First-principles data

Compound  Symmetry  Theory  Result
bcc potassium metal  -  SCAN  cell volume V (2 atoms) 145.0 Å³
triclinic KAg2SbS3  P-1  HSEsol  cell volume V (28 atoms) 680.7 Å³; volume per atom 24.31 Å³
YZrCu2In2  P-6m2  r²SCAN  cell volume V 122.4 Å³; number of atoms in the cell 6
CaCu5  P6/mmm  GGA-PBEsol  cell volume V 87.38 Å³; number of formula units Z 1
orthorhombic HgBeF4  Ama2  r²SCAN  cell volume V 294.5 Å³; number of atoms in the cell 24
beta-beryllia  -  MACE-MPA-0 (machine-learned potential)  cell volume V (Z = 4) 57.82 Å³; volume per atom 7.228 Å³
B2 ScPt  Pm-3m  HSE  cell volume V 35.50 Å³; number of atoms in the cell 2
P-phase NaNbO3  Pbcm  RPBE  cell volume V (Z = 8) 510.0 Å³
tetragonal Cs2GaF5  P4/mmm  HSE  cell volume V (Z = 1) 177.2 Å³
tetragonal SrAg2Te2  I4/mmm  r²SCAN  cell volume V (10 atoms) 278.7 Å³
NaCd2AlSe3S  Cm  r2SCAN+rVV10  cell volume V 419.3 Å³; number of formula units Z 2
orthorhombic SrPdPt2O6  Cmmm  r²SCAN  cell volume V 246.2 Å³; number of atoms in the cell 20; volume per atom 12.31 Å³
WReTe4  P-6m2  rev-vdW-DF2  cell volume V 154.2 Å³; number of atoms in the cell 6
InTe  Fm-3m  MS1  cell volume V 238.7 Å³; number of atoms in the cell 8
vanadium dioxide(B)  C2/m  PET-OMat-S (machine-learned potential)  cell volume V 288.3 Å³; number of formula units Z 8
tetragonal DyAu2Al2  P4/nmm  PET-OMat-S (machine-learned potential)  cell volume V (10 atoms) 197.7 Å³; volume per atom 19.77 Å³
tetragonal Ga2SiS5  I-42d  r2SCAN+rVV10  cell volume V (64 atoms) 1352 Å³; volume per atom 21.12 Å³
B20 NiSi  P213  PET-OMat-S (machine-learned potential)  cell volume V (8 atoms) 91.42 Å³
orthorhombic Mo5RuPtAl  Pmm2  PET-OMat-S (machine-learned potential)  cell volume V 122.4 Å³; number of atoms in the cell 8
rhombohedral AgNiSe2  R-3m  r²SCAN  cell volume V (hexagonal axes) 249.2 Å³; number of formula units Z 3
hexagonal Y2CBi  P6_3/mmc  r²SCAN  cell volume V (Z = 2) 182.3 Å³
tetragonal AgAuIn4  P4/mmm  PET-OMAD-S (machine-learned potential)  cell volume V 140.3 Å³; number of atoms in the cell 6
V2WMo  Fm-3m  HSE  cell volume V 226.8 Å³; number of atoms in the cell 16
cubic Sc3MgS  Pm-3m  r²SCAN  cell volume V 115.5 Å³; number of formula units Z 1